DFT results

compound & symmetry & theory & result \\
\hline
Rb2PtP2 & Cmcm & r2SCAN+rVV10 shifted to the HSE06 gap & calculated excess of the optical onset over the energy gap 0.34 eV; direct-transition absorption onset at α = 10 × 10⁴ cm⁻¹ 2.18 eV; theoretical maximum power conversion efficiency of a 0.5 μm thick solar cell from direct absorption 22.3 % \\
MnBi$_2$LiO$_6$ & #146 & r2SCAN+U shifted to the HSE06 gap & calculated excess of the optical onset over the energy gap 0.07 eV; direct-transition absorption onset at α = 10 × 10⁴ cm⁻¹ 1.45 eV; direct contribution to the absorption coefficient at 589 nm 0.40 per μm; theoretical maximum power conversion efficiency of a 0.5 μm thick solar cell from direct absorption 24.9 % \\
Be$_2$BiCsBr$_8$ & #148 & r2SCAN shifted to the HSE06 gap + SOC & calculated excess of the optical onset over the energy gap 0.06 eV; direct-transition absorption onset at α = 10 × 10⁴ cm⁻¹ 2.77 eV; direct contribution to the absorption coefficient at 589 nm 0.00 per μm; theoretical maximum power conversion efficiency of a 0.5 μm thick solar cell from direct absorption 10.3 % \\